Computed values

crystal; symmetry; case; measured; functional; remark; electronic heat capacity coefficient γ [mJ/(mol K²)]
rhombohedral Ir1 Pt1 Rh2 (11-20) surface; R-3m; d_slab = 4.1 Å; -; PBEsol+DMFT; -; 38.696
orthorhombic Ca2 Mg1 Ni2; Immm; -; -; PBEsol+DMFT; -; 6.830
orthorhombic Hf1 In3 Nb2 Ti6; Cmmm; -; -; PBEsol+DMFT; -; 41.53
monoclinic Co5 Ge1; P2/m; -; -; PBEsol+DMFT; -; 68.58
CaNi2AgZn2; P-3m1; -; -; PBEsol+DMFT; -; 7.698
trigonal Co4 Ni1 Pd1; P3m1; -; -; PBEsol+DMFT; -; 92.82
orthorhombic Fe2 K1 Se3 (110) surface; Cmcm; d_slab = 6.9 Å; -; PBEsol+DMFT; -; 23.370
hcp Ni; P63/mmc; -; Ni (Fm-3m): Sommerfeld coefficient 7.28 mJ/(mol K²) (low temperature); PBEsol+DMFT; -; 26.14
tetragonal Cr1 Mo2 W1; P4/mmm; -; -; PBEsol+DMFT; -; 7.556
monoclinic Ag1 Co1 La2; P2_1/m; uniaxial strain ε = -1.5% along [010]; -; PBEsol+DMFT; -; 8.044
hexagonal Mg2 Ni3 P1 (10-10) surface; P6_3/mmc; d_slab = 4.2 Å; -; PBEsol+DMFT; -; 15.066
orthorhombic Ag1 Al2 Co4 Cu1; Cmmm; +1.5% (001) biaxial strain; -; PBEsol+DMFT; -; 111.76
tetragonal Cu1 Ga4 Rh3; P4/mmm; -; -; PBEsol+DMFT; -; 6.328
tetragonal As2 La2 O2 Ti1 Zn1; P-4m2; -; -; PBEsol+DMFT; -; 13.152
Nb3Fe; P4/mmm; -; -; PBEsol+DMFT; -; 10.948
Fe4AsP; Imma; -; -; PBEsol+DMFT; not the ground state; 131.04
tetragonal Pb1 Pd5 Sb1; P4/mmm; -; -; PBEsol+DMFT; doubtful: differences from other cells or methods may come from unequal k-meshes, smearings or other settings; 6.874
Ti2Cl3Br3; Amm2; +3% biaxial strain in the (010) plane, other dimensions held; -; PBEsol+DMFT; -; 44.624
tetragonal Cu1 Pd2 Sc3; P4/mmm; -; -; PBEsol+DMFT; -; 8.610
Ti2ON; P-62m; 2 + 2 superlattice; -; PBEsol+DMFT; -; 5.420
corundum-type V2O3; R-3c; +0.8% uniaxial strain along [0001]; -; PBEsol+DMFT; -; 75.45
orthorhombic Br2 Cl1 Ti1; Amm2; -0.5% (100) biaxial strain; -; PBEsol+DMFT; -; 16.680
BaSr2RuO5; Imm2; -; -; PBEsol+DMFT; -; 51.111
tetragonal Fe1 Ta7; I4/mmm; -; -; PBEsol+DMFT; -; 18.384
trigonal S1 Se1 V1; P3m1; periodic 3/3 multilayer; -; PBEsol+DMFT; -; 9.675
Mo6RhGa; Pm-3; -; -; PBEsol+DMFT; -; 20.432
cubic Cu1 La1 O3; Pm-3m; -; -; PBEsol+DMFT; -; 3.340
trigonal Hf1 Mo1 Se3 Te1; P3m1; -; -; PBEsol+DMFT; -; 4.152
monoclinic Ir1 O5 Ti2 (100) surface; C2/m; d_slab = 9.6 Å; -; PBEsol+DMFT; -; 7.584
gamma-SrRh2As2; -; -; -; PBEsol+DMFT; -; 8.330
Co8Cu; I4/mmm; (001) surface, 3.5 Å film; -; PBEsol+DMFT; -; 540.90
MgCu2-type ZrFe2; -; -; -; PBEsol+DMFT; -; 27.153